When Ti₃Ir₂CuGaAl₂ (space group Amm2) is calculated with HSE12s, the density of electronic states g(E) within roughly 0.2 eV on either side of the Fermi level is 0.312 states/eV per atom. We ran PBEsol+SOC on Ca₂IrInN (space group P4/mmm) and found that its density of electronic states g(E) within roughly 0.2 eV on either side of the Fermi level is 0.499 states/eV per atom. When GaIn₃N₂Sb₂ (space group Pm) (uniaxial strain ε = +2.4% along [001]) is calculated with r²SCAN (remark: doubtful: the average over energy may be far from the value at the Fermi level itself, and can even change the other way), the density of electronic states g(E) within roughly 0.2 eV on either side of the Fermi level is 0.312 states/eV per atom. We ran HSE06 on the (010) surface of TaNb2Mo3 (space group Cmmm) (6.9 Å film) and found that its density of electronic states g(E) within roughly 0.2 eV on either side of the Fermi level is 0.776 states/eV per atom.